First-principles data

According to r2SCAN, Al3NbO6 (P1) has a cell volume V (60 atoms) of 598.8 Å³ and a volume per atom of 9.980 Å³.

According to PET-MAD-S 1.6+D3(BJ) (machine-learned potential), Ge3S4Se4Sn (P222, No. 16) (remark: doubtful: it relaxed to a cell whose proportions differ from the given one's by over 8%) has a cell volume V of 348.5 Å³ and a number of formula units Z of 1.

At the MACE-MPA-0 (machine-learned potential) level, MoNbN2 (P4/mmm) shows a cell volume V of 43.38 Å³, a number of formula units Z of 1 and a volume per atom of 10.85 Å³.

According to PBEsol, In2NSb (P-4m2, No. 115) has a cell volume V of 94.62 Å³, a number of atoms in the cell of 4 and a volume per atom of 23.65 Å³.

At the r2SCAN level, antiperovskite NSm3Sn shows a cell volume V (Z = 1) of 119.0 Å³.

According to LDA, BaCdFP (P4/nmm, No. 129) has a cell volume V (Z = 2) of 166.6 Å³.

At the r2SCAN level, CGeSn2 (P-4m2, No. 115) shows a cell volume V (4 atoms) of 87.54 Å³.

At the r2SCAN+rVV10 level, C16H15Cl2NO2S (P-1) shows a cell volume V (Z = 2) of 765.9 Å³ and a volume per atom of 10.35 Å³.

At the PBE level, AsRhV (Pnma, No. 62) shows a cell volume V (12 atoms) of 176.6 Å³.

According to PBE, B5Ce2Ti (Pmma, No. 51) has a cell volume V (Z = 2) of 194.4 Å³ and a volume per atom of 12.15 Å³.

According to PBEsol, CdS6Sn5 (C2/m, No. 12) has a cell volume V of 556.0 Å³ and a number of formula units Z of 2.

At the r2SCAN level, Pb3Se4Sn (C2/m, No. 12) shows a cell volume V of 463.2 Å³, a number of atoms in the cell of 16 and a volume per atom of 28.95 Å³.

At the HSE06 level, alpha-FSY shows a cell volume V of 96.85 Å³, a number of formula units Z of 2 and a volume per atom of 16.14 Å³.

According to r2SCAN+rVV10, K3Se4Ta (Pnma, No. 62) has a cell volume V of 1020 Å³ and a number of formula units Z of 4.

According to r2SCAN, Fe4Sb12Sr (Im-3, No. 204) has a cell volume V (34 atoms) of 784.7 Å³.

According to PBEsol, MnRu (P4/mmm, No. 123) has a cell volume V of 24.44 Å³ and a number of atoms in the cell of 2.

At the r2SCAN+rVV10 level, Br8CsPaTl2 (P2/m, No. 10) shows a cell volume V (Z = 1) of 458.3 Å³.

At the r2SCAN level, Cr3N6Nb2Ta (P31m, No. 157) shows a cell volume V of 143.3 Å³ and a number of atoms in the cell of 12.

At the HSE06 level, Pt2In (P63/mmc) shows a cell volume V of 101.1 Å³ and a number of formula units Z of 2.

At the PET-OMAD-S (machine-learned potential) level, Al4AsSb3 (P-43m, No. 215) shows a cell volume V (8 atoms) of 219.8 Å³.

According to r2SCAN+rVV10, Bi3S6Sb (P21/m, No. 11) has a cell volume V of 519.0 Å³ and a number of formula units Z of 2.

At the r2SCAN level, ScCu2Ag (Fm-3m) shows a cell volume V of 244.8 Å³, a number of atoms in the cell of 16 and a volume per atom of 15.30 Å³.

According to r2SCAN, AlC2Hf7N2 (Pmm2, No. 25) has a cell volume V of 182.9 Å³, a number of atoms in the cell of 12 and a volume per atom of 15.24 Å³.

At the r2SCAN level, MoTa3W4 (Pm, No. 6) shows a cell volume V (Z = 1) of 135.7 Å³.

According to PET-OMat-S (machine-learned potential), VMoCo2Ni2 (C2) has a cell volume V of 141.2 Å³ and a number of formula units Z of 2.

At the PBEsol level, TiSe (P-6m2) shows a cell volume V of 32.99 Å³ and a number of formula units Z of 1.

At the r2SCAN level, Ir2La2P3Pt2 (I-4m2, No. 119) shows a cell volume V of 329.6 Å³ and a number of formula units Z of 2.

According to WC, AgAlCo2 (P-6m2, No. 187) has a cell volume V (4 atoms) of 51.10 Å³.

According to PBE0, HfLu6O11 (Cmc21, No. 36) has a cell volume V (Z = 4) of 1115 Å³ and a volume per atom of 15.48 Å³.

At the r2SCAN level, Au3Ba8Cu (C2/m, No. 12) shows a cell volume V (Z = 2) of 1000 Å³.

At the PBEsol level, Ge24Ta11Tc (C222, No. 21) shows a cell volume V of 1130 Å³, a number of formula units Z of 2 and a volume per atom of 15.70 Å³.

At the PBEsol level, Br3Li6N (Fm-3m, No. 225) shows a cell volume V of 700.4 Å³, a number of formula units Z of 4 and a volume per atom of 17.51 Å³.